Simulation summary

r2SCAN+rVV10 with HSE06 band edges run on rhombohedral BaTiO3(11-20) on cubic PbS(100) finished: band offset VBM(BaTiO3) − VBM(PbS) = -2.50 eV
r2SCAN+rVV10 with HSE06 band edges run on rhombohedral La4Ti3O12(10-14) on orthorhombic Ta3N5(110) finished: band offset VBM(La4Ti3O12) − VBM(Ta3N5) = -2.24 eV, band offset CBM(La4Ti3O12) − CBM(Ta3N5) = 0.02 eV
r2SCAN+rVV10 with HSE06 band edges run on Fm-3m SrF2(111) on Pnma SrV2O6(100), fit 2 finished: band offset VBM(SrF2) − VBM(SrV2O6) = 1.03 eV, band offset CBM(SrF2) − CBM(SrV2O6) = 5.90 eV
r2SCAN+rVV10 with HSE06 band edges run on Fm-3m Cs2ZrCl6(110) on P21/m HfSe3(001) finished: band offset VBM(Cs2ZrCl6) − VBM(HfSe3) = -2.45 eV, band offset CBM(Cs2ZrCl6) − CBM(HfSe3) = 1.65 eV
HSE06 run on cubic ZnSe(110) on tetragonal AlInP2(100) [zincblende (110)], coincidence cell 3 (remark: this method missed its lab check) finished: band offset VBM(ZnSe) − VBM(AlInP2) = -0.51 eV, band offset CBM(ZnSe) − CBM(AlInP2) = -0.34 eV
r2SCAN+rVV10 with HSE06 band edges run on Ia-3 Lu2O3(100) on P3121 GeO2(10-11) finished: band offset VBM(Lu2O3) − VBM(GeO2) = 1.68 eV, band offset CBM(Lu2O3) − CBM(GeO2) = 1.97 eV
r2SCAN+rVV10 with HSE06 band edges run on P-3m1 BaMg2Bi2(0001) on R3m MoS2(0001) finished: band offset VBM(BaMg2Bi2) − VBM(MoS2) = 1.61 eV, band offset CBM(BaMg2Bi2) − CBM(MoS2) = 0.766 eV
r2SCAN+rVV10 with HSE06 band edges run on zinc-blende ZnTe(100) on h-YInO3(10-10) finished: band offset VBM(ZnTe) − VBM(YInO3) = 2.55 eV, band offset CBM(ZnTe) − CBM(YInO3) = 1.01 eV